Simulation summary

TiSe2O5 in C2/c, no. 15 was studied in r2SCAN+U+rVV10, where its elastic constant (C44) equals 50.9 GPa, its elastic constant (C55) equals 39.4 GPa, its elastic constant (C66) equals 14.0 GPa, its elastic constant (C15) equals -2.3 GPa, its elastic constant (C25) equals -12.2 GPa and its elastic constant (C35) equals -69.6 GPa.

Sc4SbAsSe2 in P2/m was studied in r2SCAN, where its elastic constant (C11) equals 146 GPa, its elastic constant (C12) equals 41.8 GPa, its elastic constant (C13) equals 54.4 GPa, its elastic constant (C22) equals 147 GPa, its elastic constant (C23) equals 55.7 GPa and its elastic constant (C33) equals 135 GPa.

Within r2SCAN, Sc6As3TeS2 in C2/m, no. 12 is found to have an elastic constant (C44) of 82.8 GPa, an elastic constant (C55) of 51.6 GPa, an elastic constant (C66) of 48.1 GPa, an elastic constant (C15) of 18.2 GPa, an elastic constant (C25) of -6.9 GPa and an elastic constant (C35) of -5.7 GPa.

CuInZrTeSe2 in Cmcm, no. 63 was studied in r2SCAN+rVV10 (remark: elastically unstable), where its elastic constant (C11) equals 92.8 GPa, its elastic constant (C12) equals 18.1 GPa, its elastic constant (C13) equals 13.0 GPa, its elastic constant (C22) equals 36.0 GPa, its elastic constant (C23) equals 16.2 GPa and its elastic constant (C33) equals 102 GPa.

SrSbTeO6 in P-31c was studied in r2SCAN, where its elastic constant (C11) equals 195 GPa, its elastic constant (C12) equals 115 GPa, its elastic constant (C13) equals 51.4 GPa, its elastic constant (C33) equals 93.3 GPa, its elastic constant (C44) equals 38.5 GPa and its elastic constant (C15) equals 12.3 GPa.

Within r2SCAN, Mo2Rh5Pt in Amm2, no. 38 is found to have an elastic constant (C11) of 517 GPa, an elastic constant (C12) of 201 GPa, an elastic constant (C13) of 208 GPa, an elastic constant (C22) of 477 GPa, an elastic constant (C23) of 188 GPa and an elastic constant (C33) of 469 GPa.

Within r2SCAN+rVV10, C15H19ClO3 in P-1, no. 2 is found to have an elastic constant (C11) of 15.4 GPa, an elastic constant (C12) of 9.3 GPa, an elastic constant (C13) of 6.3 GPa, an elastic constant (C22) of 14.0 GPa, an elastic constant (C23) of 5.9 GPa and an elastic constant (C33) of 13.3 GPa.

CrO(OH) in Pmn21 was studied in r2SCAN+U, where its elastic constant (C44) equals 166 GPa, its elastic constant (C55) equals 97.5 GPa and its elastic constant (C66) equals 111 GPa.

Within r2SCAN, Ag3Zn4 in Immm, no. 71 is found to have an elastic constant (C44) of 64.4 GPa, an elastic constant (C55) of 45.0 GPa and an elastic constant (C66) of 62.1 GPa.

hafnium(IV) nitride in C2/m, no. 12 was studied in r2SCAN, where its elastic constant (C11) equals 353 GPa, its elastic constant (C12) equals 77.3 GPa, its elastic constant (C13) equals 152 GPa, its elastic constant (C22) equals 476 GPa, its elastic constant (C23) equals 89.1 GPa and its elastic constant (C33) equals 414 GPa.

Within r2SCAN+rVV10, Sr2CdAs2 in Cmc2_1, no. 36 is found to have an elastic constant (C11) of 103 GPa, an elastic constant (C12) of 30.9 GPa, an elastic constant (C13) of 28.0 GPa, an elastic constant (C22) of 76.8 GPa, an elastic constant (C23) of 31.0 GPa and an elastic constant (C33) of 56.2 GPa.

Nb3WMo in C2/m was studied in r2SCAN, where its elastic constant (C44) equals 75.6 GPa, its elastic constant (C55) equals 90.8 GPa, its elastic constant (C66) equals 84.5 GPa, its elastic constant (C15) equals 10.9 GPa, its elastic constant (C25) equals -28.0 GPa and its elastic constant (C35) equals 13.3 GPa.

Within r2SCAN, Rh4Ge3Si in Pm is found to have an elastic constant (C46) of 1.7 GPa.

Within r2SCAN+U, Co5Mn3O16 in Cm, no. 8 is found to have an elastic constant (C44) of 77.5 GPa, an elastic constant (C55) of 83.8 GPa, an elastic constant (C66) of 98.2 GPa, an elastic constant (C15) of 2.8 GPa, an elastic constant (C25) of -1.8 GPa and an elastic constant (C35) of 6.1 GPa.

Within r2SCAN, FeCrN2 in I-42d, no. 122 is found to have an elastic constant (C11) of 250 GPa, an elastic constant (C12) of 160 GPa, an elastic constant (C13) of 165 GPa, an elastic constant (C33) of 254 GPa, an elastic constant (C44) of 79.3 GPa and an elastic constant (C66) of 71.1 GPa.

Pb2HgO2Cl2 in C2/m, no. 12 was studied in r2SCAN+rVV10, where its elastic constant (C44) equals 23.2 GPa, its elastic constant (C55) equals 9.3 GPa, its elastic constant (C66) equals 12.6 GPa, its elastic constant (C15) equals 5.9 GPa, its elastic constant (C25) equals 0.4 GPa and its elastic constant (C35) equals 0.7 GPa.